First-principles data

At the r²SCAN level, ScRu2Si2 (space group I4/mmm) shows a unit-cell volume (Z = 2) of 156.7 Å³ and a volume per atom of 15.67 Å³.
According to r2SCAN+D3(BJ)-ATM, Hf2ZrS5Se (space group Cm) has a unit-cell volume (18 atoms) of 418.1 Å³ and a volume per atom of 23.23 Å³.
According to r2SCAN+rVV10, Li2 Ni1 O6 Os1 (space group R3) has a unit-cell volume (hexagonal axes) of 279.3 Å³, a number of formula units Z of 3 and a volume per atom of 9.310 Å³.
According to HSE12s+SOC, Ba1 Ni1 Zn2 (space group R-3m) has a unit-cell volume (hexagonal axes, Z = 3) of 279.8 Å³ and a volume per atom of 23.32 Å³.
According to PET-OMat-S (machine-learned potential), Co1 Eu1 P2 Rh4 (space group Immm) has a unit-cell volume (16 atoms) of 242.4 Å³ and a volume per atom of 15.15 Å³.
At the HISS level, TaSi5Mo2Ru4 (space group I4/mmm) shows a unit-cell volume (Z = 2) of 314.4 Å³ and a volume per atom of 13.10 Å³.
According to MACE-MPA-0 (machine-learned potential), Br2 Ca1 Cl2 Sr1 (space group R3m) has a unit-cell volume (hexagonal axes, 18 atoms) of 538.7 Å³.
According to BEEF-vdW, Ag1 Mo1 Ni2 (space group I-4m2) has a unit-cell volume (Z = 2) of 110.4 Å³.
According to BEEF-vdW, Be4 Fe1 Si1 (space group F-43m) has a unit-cell volume (Z = 4) of 200.6 Å³ and a volume per atom of 8.359 Å³.
At the PBE+D3(BJ) level, As1 Br1 W1 (space group P-6m2) shows a unit-cell volume of 234.4 Å³ and a number of atoms in the cell of 12.
At the GGA-PBE level, Co1 Ni2 O6 Te1 (space group R3) shows a unit-cell volume (hexagonal axes) of 321.8 Å³, a number of atoms in the cell of 30 and a volume per atom of 10.73 Å³.
At the mBEEF level, Hf1 Mg1 O1 Sc2 (space group P4/mmm) shows a unit-cell volume (Z = 1) of 88.70 Å³.
At the r²SCAN level, Ge1 Mg1 P2 (space group P3m1) shows a unit-cell volume of 89.90 Å³ and a number of formula units Z of 1.
According to r²SCAN, Ca1 O1 Zr1 (space group P-3m1) has a unit-cell volume of 108.9 Å³ and a number of formula units Z of 2.
At the vdW-DF3-opt2 level, Au1 Ca1 Ga3 (space group I4mm) shows a unit-cell volume of 199.3 Å³, a number of formula units Z of 2 and a volume per atom of 19.93 Å³.
At the PET-OMat-S (machine-learned potential) level, Ag1 C2 Sb1 Ti4 (space group P-6m2) shows a unit-cell volume of 117.8 Å³, a number of atoms in the cell of 8 and a volume per atom of 14.72 Å³.